Simulation summary

r2SCAN gives AuSi [#63] a highest zone-centre line's slope with pressure of 5.48 cm⁻¹ per GPa, a highest zone-centre line's Grüneisen parameter of 1.08, a highest Raman-active line's slope with pressure of 5.48 cm⁻¹ per GPa, a least Grüneisen parameter of a zone-centre line above 50 cm⁻¹ of 0.55, a bulk modulus under hydrostatic pressure of 92 GPa and a highest vibration at Γ, without the longitudinal shift of 470 cm⁻¹.